[r2SCAN, Reuss's bound at 300 K] Ca₂Pd₃O₈ in C2/m, #12: r2SCAN Reuss-averaged bulk modulus at 300 K = 122.7 GPa